Calculated properties

1. NbBO4 (space group I41/amd): HSE calculated energy band gap 4.3 eV
2. FeO (space group P4_2/mmc): r²SCAN+U calculated energy band gap 1.4 eV
3. normal spinel SnMg2O4 (space group Fd-3m): HSE06@PBE calculated energy band gap 3.7 eV
4. LiMgPd2Sb2 (space group I-42d): r²SCAN calculated energy band gap 0.0 eV